| crystal | case | functional | remark | ΔΦ_Bn (doped − undoped) [eV] |
|---|---|---|---|---|
| H as an interstitial at the interface of NiGe(101) on Ge(111) | 0.9×10¹⁴ per cm² | r2SCAN | the Fermi level reaches a band edge; an idealized interface; this method failed its lab check | 0.07 |
| Ti(0001)/4H-SiC(0001) contact with an interfacial Cl interstitial | areal density 3.05 × 10¹⁴ cm⁻² | HSE06 | a lone dopant may differ; an idealized interface; the same calculation in r2SCAN failed its lab check on Si and Ge | 0.01 |
| Zn substituting for Ga at the TiN(111)/GaN(10-10) interface | areal density 0.76 × 10¹⁴ cm⁻² | r2SCAN | an idealized interface; this method failed its lab check on Si and Ge | 0.16 |
| Ga_Si substitutional impurity at the Sc3Si5(11-20)∥Si(001) interface | areal density 0.56 × 10¹⁴ cm⁻² | r2SCAN | an idealized interface; this method failed its lab check | 0.05 |
| interstitial H at the ScSi(010)/Si(001) interface | areal density 1.69 × 10¹⁴ cm⁻² | r2SCAN | the Fermi level reaches a band edge; an idealized interface; this method failed its lab check | 0.00 |
| In_Si substitutional impurity at the NiSi(100)∥Si(111) interface | areal density 1.3 × 10¹⁴ cm⁻² | HSE06 | an idealized interface; the same calculation in r2SCAN failed its lab check | 0.02 |
| Bi in place of Si at the interface of NiSi2(001) on Si(001) | 1.69×10¹⁴ per cm² | r2SCAN | the Fermi level reaches a band edge; an idealized interface; this method failed its lab check | -0.25 |